{"compound": "NiMnTeS", "space_group": "R3m", "method": "r2SCAN+rVV10", "N_3d(EF) of Ni in states/(eV·Ni atom)": 0.47, "N_3d(EF) of Mn in states/(eV·Mn atom)": 0.28, "N_5s(EF) of Te in states/(eV·Te atom)": 0.013, "N_5p(EF) of Te in states/(eV·Te atom)": 0.41, "N_3p(EF) of S in states/(eV·S atom)": 0.38}
{"compound": "Ga3Ni4La2Ge", "space_group": "P-4m2", "method": "DFT-r2SCAN", "N_4p(EF) of Ge in states/(eV·Ge atom)": 0.31}
{"compound": "Cu5Sc4La", "space_group": "P4/mmm", "method": "DFT-r2SCAN", "N_5d(EF) of La in states/(eV·La atom)": 1.15, "N_4f(EF) of La in states/(eV·La atom)": 0.12, "N_3d(EF) of Sc in states/(eV·Sc atom)": 0.73, "N_3d(EF) of Cu in states/(eV·Cu atom)": 0.097}
{"compound": "GaCoFe3", "space_group": "Cm", "method": "DFT-r2SCAN", "N_3d(EF) of Fe in states/(eV·Fe atom)": 0.45, "N_3d(EF) of Co in states/(eV·Co atom)": 0.35, "N_4s(EF) of Ga in states/(eV·Ga atom)": 0.045, "N_4p(EF) of Ga in states/(eV·Ga atom)": 0.23}
{"compound": "Al3BaGe", "space_group": "I4mm", "method": "DFT-r2SCAN", "N_5d(EF) of Ba in states/(eV·Ba atom)": 0.60, "N_3p(EF) of Al in states/(eV·Al atom)": 0.24, "N_4s(EF) of Ge in states/(eV·Ge atom)": 0.15, "N_4p(EF) of Ge in states/(eV·Ge atom)": 0.24}
{"compound": "Zr2WZn", "space_group": "P4/mmm", "method": "DFT-r2SCAN", "N_4d(EF) of Zr in states/(eV·Zr atom)": 0.83, "N_5d(EF) of W in states/(eV·W atom)": 0.87, "N_3d(EF) of Zn in states/(eV·Zn atom)": 0.018}
{"compound": "ScNiRhAl", "space_group": "F-43m", "method": "DFT-r2SCAN", "N_3d(EF) of Sc in states/(eV·Sc atom)": 0.47, "N_3d(EF) of Ni in states/(eV·Ni atom)": 0.82, "N_4d(EF) of Rh in states/(eV·Rh atom)": 0.61, "N_3p(EF) of Al in states/(eV·Al atom)": 0.47}
{"compound": "Au3Pd3Y", "space_group": "R-3", "method": "DFT-r2SCAN", "N_4d(EF) of Y in states/(eV·Y atom)": 0.52, "N_4d(EF) of Pd in states/(eV·Pd atom)": 0.25, "N_5d(EF) of Au in states/(eV·Au atom)": 0.093}
{"compound": "Au3Zn4", "space_group": "R-3m", "method": "DFT-r2SCAN", "N_5d(EF) of Au in states/(eV·Au atom)": 0.062, "N_3d(EF) of Zn in states/(eV·Zn atom)": 0.005}
{"compound": "Zn2Au3Ag", "space_group": "Cmmm", "method": "DFT-r2SCAN", "N_4d(EF) of Ag in states/(eV·Ag atom)": 0.045, "N_5d(EF) of Au in states/(eV·Au atom)": 0.057, "N_3d(EF) of Zn in states/(eV·Zn atom)": 0.005}
{"compound": "PdCo2Ti2", "space_group": "P4/mbm", "method": "DFT-r2SCAN", "N_3d(EF) of Ti in states/(eV·Ti atom)": 0.66, "N_3d(EF) of Co in states/(eV·Co atom)": 0.30, "N_4d(EF) of Pd in states/(eV·Pd atom)": 0.18}
{"compound": "Bi3PtBa2", "space_group": "Fmmm", "method": "r2SCAN+rVV10", "N_5d(EF) of Ba in states/(eV·Ba atom)": 0.37, "N_5d(EF) of Pt in states/(eV·Pt atom)": 0.29, "N_6s(EF) of Bi in states/(eV·Bi atom)": 0.035, "N_6p(EF) of Bi in states/(eV·Bi atom)": 0.57}
{"compound": "MnBeTlTe3", "space_group": "Cmcm", "method": "r2SCAN+rVV10", "N_6s(EF) of Tl in states/(eV·Tl atom)": 0.078, "N_6p(EF) of Tl in states/(eV·Tl atom)": 0.12, "N_3d(EF) of Mn in states/(eV·Mn atom)": 0.26, "N_5s(EF) of Te in states/(eV·Te atom)": 0.010, "N_5p(EF) of Te in states/(eV·Te atom)": 0.51}
{"compound": "RhZr4C2", "space_group": "Cmcm", "method": "DFT-r2SCAN", "N_4d(EF) of Zr in states/(eV·Zr atom)": 0.48, "N_4d(EF) of Rh in states/(eV·Rh atom)": 0.23, "N_2p(EF) of C in states/(eV·C atom)": 0.090}
{"compound": "PdNi3TiHf2As4", "space_group": "Pm", "method": "DFT-r2SCAN", "N_5d(EF) of Hf in states/(eV·Hf atom)": 0.18, "N_3d(EF) of Ti in states/(eV·Ti atom)": 0.33, "N_3d(EF) of Ni in states/(eV·Ni atom)": 0.13, "N_4d(EF) of Pd in states/(eV·Pd atom)": 0.068, "N_4s(EF) of As in states/(eV·As atom)": 0.004, "N_4p(EF) of As in states/(eV·As atom)": 0.059}
{"compound": "Al2AgMgBa", "space_group": "Imm2", "method": "DFT-r2SCAN", "N_5d(EF) of Ba in states/(eV·Ba atom)": 0.75, "N_4d(EF) of Ag in states/(eV·Ag atom)": 0.041, "N_3p(EF) of Al in states/(eV·Al atom)": 0.48}